* PuIn3 in Pm-3m: r²SCAN states at the Fermi level per eV per atom of its element (Pu 6d) 0.45, states at the Fermi level per eV per atom of its element (Pu 5f) 1.58, states at the Fermi level per eV per atom of its element (In 5s) 0.029, states at the Fermi level per eV per atom of its element (In 5p) 0.21
* Hf-Co-Ni-Pt compound HfCoNiPt in Pmmm, No. 47: r²SCAN with spin–orbit coupling magnetic anisotropy constant 0.77 MJ/m³, magnetic anisotropy energy 0.27 meV per magnetic atom, spin magnetisation 0.18 T
* lanthanum yttrium indium carbide (La2YInC) in P4/mmm, No. 123: r²SCAN shear modulus 45.6 GPa, Young's modulus 111 GPa, Poisson ratio 0.21, density 5.98 g/cm³, hydrostatic bulk modulus 64.3 GPa, universal anisotropy index 0.12
* strontium palladium arsenide (SrPd2As2) in I4/mmm, No. 139: r²SCAN interband ε2 (0.5 eV) 31, interband ε2 (0.75 eV) 17, interband ε2 (1 eV) 12, interband ε2 (1.25 eV) 8.7, interband ε2 (1.5 eV) 11, interband ε2 (2 eV) 12
* bismuth tantalum fluoride (BiTaF8) in P2_1/m, No. 11: r²SCAN+rVV10 mean on site force constant (Bi) 217 N/m, mean on site force constant (Ta) 729 N/m, mean on site force constant (F) 141 N/m
* FeIrO4 in I41md: r²SCAN+U log moment slope with log volume 0.59, hydrostatic bulk modulus 227 GPa
* magnesium manganese niobium oxide (Mg2MnNbO6) in P1, No. 1: r²SCAN+U Curie Weiss temperature 10 K
* RbK2PuI8 in P-1: r²SCAN+U formation energy -1.32 eV/atom
* Si2N2O in Cmc21, vacancy of O next to a vacancy of Si: HSE (remark: v_O–v_Si(-3) may not be converged; v_O–v_Si(-4) may not be converged) transition level above valence band (-3/-4) 5.61 eV, transition level below conduction band (-3/-4) 0.99 eV
* scandium ruthenium cobalt carbide (ScRuCo2C) in P4/mmm, No. 123, -1% (001) biaxial strain: PET-OMat-S (machine-learned potential) lowest optical phonon at the zone centre (negative if imaginary) 140.2 cm⁻¹
* AgSbBr6 in P4_2/m, No. 84, 121Sb Mössbauer spectrum: r²SCAN+rVV10 isomer shift against InSb (Sb) 2.29 mm/s, quadrupole coupling (Sb) 1.58 mm/s, field gradient Vzz (Sb) -3.61 ×10²¹ V/m², field gradient's asymmetry (Sb) 0.04
* Fr3PaS4 in Cmmm: r²SCAN with spin–orbit coupling valence spin splitting 0.00 meV, valence spin splitting coefficient α 0.00 eV Å, conduction spin splitting 0.00 meV, conduction spin splitting coefficient α 0.00 eV Å
* LaCu2Ga2 in I4/mmm: r²SCAN (remark: metallic, and in good metals electrons carry most of the heat) minimum lattice thermal conductivity 0.68 W/(m K)
* Fe2Co5 in C2/m, dilute Al solute: r²SCAN heat of solution of Al -0.92 eV, heat of solution of Al at saturation 0.24 eV, change of volume by one atom of Al 1.0 Å³
* Ca-Cu-In compound CaCu8In3 in R3m, No. 160: r²SCAN reflectance (450 nm) 62 %, reflectance (550 nm) 67 %, reflectance (633 nm) 67 %, reflectance (650 nm) 67 %
* Al2CdAs2Te in Cmc2_1, No. 36: r²SCAN formation energy -0.55 eV/atom